| Crystal | Symmetry | Functional | Polycrystalline transverse sound velocity [km s⁻¹] | Debye temperature ΘD from the average sound velocity [K] |
|---|---|---|---|---|
| SrNbO2 | R-3m | DFT (PBEsol) | 3.084 | 440.9 |
| tetragonal LaYV2O8 | I-4m2, #119 | SevenNet-0+D3(BJ) (machine-learned potential) | 2.867 | 394.6 |
| Y2Rh4AlGa3 | Amm2 | PET-MAD-S 1.6 (machine-learned potential) | 2.494 | 320.3 |
| monoclinic LuScIn2N4 | P2/m, #10 | DFT (PBEsol) | 3.498 | 500.8 |
| monoclinic Hf8ZrTi3N4 | C2/m, #12 | PET-MAD-S 1.6 (machine-learned potential) | 2.600 | 338.7 |